First-principles data

Within PBE, NbMn4Ni4As4 (I4/m) is found to have a unit cell volume of 358.8 Å³ and a number of formula units Z of 2.
Within PET-MAD-S 1.6 (machine-learned potential), InAl3C3 (P-6m2) is found to have a unit cell volume of 95.87 Å³, a number of atoms in the cell of 7 and a volume per atom of 13.70 Å³.